First-principles data

Within DFT (r2SCAN), CrSbS2 (R-3m) is found to have a mean atoms-in-molecules (AIM) charge on Cr of 1.41 e, a mean atoms-in-molecules (AIM) charge on Sb of 0.47 e and a mean atoms-in-molecules (AIM) charge on S of -0.94 e.